{"formula": "La2Cu3AgSn4", "sg": "P-4m2, no. 115", "xc": "r2SCAN", "ε″ (interband, 0.5 eV)": 68, "ε″ (interband, 0.75 eV)": 31, "ε″ (interband, 1 eV)": 19, "ε″ (interband, 1.25 eV)": 19, "ε″ (interband, 1.5 eV)": 17, "ε″ (interband, 2 eV)": 19}
{"formula": "Ca3Ag2Al9", "sg": "Immm", "xc": "r2SCAN", "ε″ (interband, 3 eV)": 17, "ε″ (interband, 5 eV)": 4.2}
{"formula": "Ta5Au", "sg": "Cmmm, no. 65", "xc": "r2SCAN", "ε″ (interband, 3 eV)": 15, "ε″ (interband, 5 eV)": 12}
{"formula": "MgPtAu", "sg": "Cm, no. 8", "xc": "r2SCAN", "ε″ (interband, 3 eV)": 12, "ε″ (interband, 5 eV)": 5.7}
{"formula": "ScPdPtIn", "sg": "F-43m, no. 216", "xc": "r2SCAN", "ε″ (interband, 3 eV)": 7.9, "ε″ (interband, 5 eV)": 11}
{"formula": "La2YRh4Ga3", "sg": "P-4m2, no. 115", "xc": "r2SCAN", "ε″ (interband, 0.5 eV)": 62, "ε″ (interband, 0.75 eV)": 25, "ε″ (interband, 1 eV)": 28, "ε″ (interband, 1.25 eV)": 27, "ε″ (interband, 1.5 eV)": 24, "ε″ (interband, 2 eV)": 21}
{"formula": "Tm2NiSn6", "sg": "Cmmm, no. 65", "xc": "r2SCAN", "ε″ (interband, 3 eV)": 18, "ε″ (interband, 5 eV)": 7.7}
{"formula": "Au5InGe", "sg": "P4/mmm, no. 123", "xc": "r2SCAN", "ε″ (interband, 3 eV)": 8.4, "ε″ (interband, 5 eV)": 5.1}
{"formula": "Nb3V", "sg": "Fm-3m, no. 225", "xc": "r2SCAN", "ε″ (interband, 3 eV)": 20, "ε″ (interband, 5 eV)": 15}
{"formula": "CaMg11Zn", "sg": "C2/m", "xc": "r2SCAN", "ε″ (interband, 0.5 eV)": 161, "ε″ (interband, 0.75 eV)": 78, "ε″ (interband, 1 eV)": 55, "ε″ (interband, 1.25 eV)": 41, "ε″ (interband, 1.5 eV)": 31, "ε″ (interband, 2 eV)": 14}
{"formula": "Y3Mg3Ir2Ag", "sg": "P-62m, no. 189", "xc": "r2SCAN", "ε″ (interband, 3 eV)": 11, "ε″ (interband, 5 eV)": 4.3}
{"formula": "MgPtZn", "sg": "P-62m, no. 189", "xc": "r2SCAN", "ε″ (interband, 3 eV)": 9.5, "ε″ (interband, 5 eV)": 4.9}
{"formula": "Mg3ZrCu8", "sg": "P3m1, no. 156", "xc": "r2SCAN", "ε″ (interband, 0.5 eV)": 148, "ε″ (interband, 0.75 eV)": 82, "ε″ (interband, 1 eV)": 61, "ε″ (interband, 1.25 eV)": 40, "ε″ (interband, 1.5 eV)": 26, "ε″ (interband, 2 eV)": 18}
{"formula": "Sr2Pt3Al9", "sg": "Cmcm, no. 63", "xc": "r2SCAN", "ε″ (interband, 3 eV)": 22, "ε″ (interband, 5 eV)": 6.9}
{"formula": "Y4PTe3", "sg": "I4/mmm, no. 139", "xc": "r2SCAN+rVV10", "ε″ (interband, 3 eV)": 4.1, "ε″ (interband, 5 eV)": 8.8}
{"formula": "BaCo2Ga3Al6", "sg": "P6/mmm, no. 191", "xc": "r2SCAN", "ε″ (interband, 3 eV)": 22, "ε″ (interband, 5 eV)": 7.6}